Simulation summary

Compound & Symmetry & Functional & Result \\
\hline
In2Al3P4As & R3m & DFT (LDA) & volume of the conventional unit cell (hexagonal axes) 677.2 Å³; number of formula units Z 3; volume per atom 22.57 Å³ \\
K$_5$LiAs$_2$ & R-3m & HSE03 & unit cell volume (hexagonal axes) 789.5 Å³; number of formula units Z 3 \\
TlSbS$_2$ & P2$_1$/c & r2SCAN+rVV10 & conventional cell volume (Z = 4) 417.0 Å³ \\
PtCu$_3$ & R-3m & PET-OMAD-S (machine-learned potential) & unit cell volume (hexagonal axes, Z = 3) 150.4 Å³; volume per atom 12.53 Å³ \\
Ta$_2$Mo$_3$ & I4/mmm & DFT-r2SCAN & conventional cell volume 164.4 Å³; number of atoms in the cell 10 \\
B6N2P2SbAs & P1 & PET-MAD-S 1.6 (machine-learned potential) & unit cell volume (Z = 1) 142.3 Å³ \\
LaScSb & I4/mmm & DFT-r2SCAN & unit cell volume 348.1 Å³; number of formula units Z 4 \\
TaSi38BC40 & Pmm2 & r2SCAN+rVV10 & volume of the conventional unit cell 824.8 Å³; number of formula units Z 1 \\